alpha-Mg₂V₂O₇ by GGA-PBEsol -> unit-cell volume 515.8 Å³, number of atoms in the cell 44
In6Se7 [R-3m] by r²SCAN -> unit cell volume (hexagonal axes, Z = 3) 1008 Å³, volume per atom 25.85 Å³
lithium thallium vanadium bromide (LiTl₂VBr₆) [C2/m] by r2SCAN+rVV10 -> unit cell volume (Z = 2) 562.4 Å³
Ta-Cu-Al compound TaCu₄Al₃ [P4/mmm] by r²SCAN (remark: doubtful) -> unit cell volume (Z = 1) 106.3 Å³
PdInSn4 [P4/mmm] by r2SCAN+SOC -> unit cell volume (Z = 1) 158.0 Å³
RbOs2O8I [P63/mmc] by r2SCAN+rVV10 -> conventional cell volume (24 atoms) 605.3 Å³
lithium iron phosphide (LiFeP) [P4/nmm] by r²SCAN -> conventional cell volume (6 atoms) 84.06 Å³
Sc₄AsS₃ [R3̄m] by r2SCAN+rVV10 -> volume of the unit cell (hexagonal axes, 24 atoms) 437.0 Å³, volume per atom 18.21 Å³
Cu₂STe [R3m] by MACE-MPA-0 (machine-learned potential) -> unit cell volume (hexagonal axes) 770.8 Å³, number of formula units Z 9
Zr8N8TeSe3 [Imm2] by PET-OMAD-S (machine-learned potential) -> unit cell volume 612.3 Å³, number of formula units Z 2
Zr-Ti-Cu compound ZrTi₄Cu [P4/mmm] by r²SCAN -> cell volume V (Z = 1) 103.4 Å³
PH₅Cl₄ [Cm] by r2SCAN+D4 -> volume of the conventional unit cell 354.8 Å³, number of atoms in the cell 20
BaSrSiO₄ [P2₁/c] by r²SCAN -> volume of the unit cell (Z = 8) 828.2 Å³
Ag₂GeS₃ [Cmc2₁] by revPBE -> volume of the conventional unit cell (Z = 4) 572.2 Å³, volume per atom 23.84 Å³
Ga2Ge2O7 [C2/m] by r²SCAN -> unit-cell volume 247.3 Å³, number of atoms in the cell 22
InGaNAs [Pmm2] by BLYP -> volume of the unit cell 83.77 Å³, number of formula units Z 1, volume per atom 20.94 Å³
SnP [F-43m] by DFT-LDA -> unit cell volume 222.9 Å³, number of formula units Z 4, volume per atom 27.87 Å³
Li3CrO3H3 [R3] by HSE -> conventional cell volume (hexagonal axes, 30 atoms) 277.0 Å³, volume per atom 9.233 Å³
Nb-W-Mo compound NbWMo₂ [Fm3̄m] by PET-OMat-S (machine-learned potential) -> volume of the conventional unit cell 262.5 Å³, number of atoms in the cell 16
Co-Al compound CoAl₃ [P6̄m2] by PET-OMat-S (machine-learned potential) -> volume of the conventional unit cell 57.45 Å³, number of formula units Z 1, volume per atom 14.36 Å³
hcp Al [P6₃/mmc] by MEAM (force field) -> cell volume (2 atoms) 33.32 Å³
Pb₄S₃Se [P2/c] by GGA-PBE -> volume of the unit cell 443.5 Å³, number of formula units Z 2
CaLa3Pt2Si2 [P-1] by r²SCAN -> unit cell volume (Z = 2) 409.5 Å³
TaW7 [I4/mmm] by GFN1-xTB (tight binding) -> conventional cell volume 265.5 Å³, number of formula units Z 2
aluminum telluride (Al₂Te₃) [Imm2] by SevenNet-l3i5 (machine-learned potential) -> volume of the unit cell (10 atoms) 333.6 Å³, volume per atom 33.36 Å³
Ca-Ni compound Ca₆Ni₂₃ [Fm3̄m] by r²SCAN -> cell volume (Z = 4) 1608 Å³
V2Zn3 [P-1] by r²SCAN (remark: doubtful) -> cell volume (Z = 1) 68.43 Å³
Pb₂SeS [R3̄m] by r2SCAN+rVV10 -> cell volume V (hexagonal axes) 330.8 Å³, number of formula units Z 3, volume per atom 27.57 Å³
Ni3AgAl2 [P4/mmm] by GGA-PBEsol -> volume of the unit cell (6 atoms) 73.72 Å³
lanthanum scandium silicide (LaScSi) [P4/nmm] by r²SCAN -> cell volume V (6 atoms) 152.2 Å³
AuAlGeSe₄ [Pc] by r²SCAN -> unit-cell volume (Z = 2) 363.7 Å³
CClP [I4mm] by r2SCAN+D3(BJ) -> unit cell volume 192.8 Å³, number of atoms in the cell 6